Simulation summary

Formula & Symmetry & Functional & Result \\
\hline
Li2CuSn & F-43m & DFT (PBEsol) & unit-cell volume (16 atoms) 239.5 Å³; volume per atom 14.97 Å³ \\
Ca$_{16}$Al$_{23}$SbO$_{52}$ & I-4 & r2SCAN meta-GGA & unit-cell volume (Z = 2) 2736 Å³; volume per atom 14.87 Å³ \\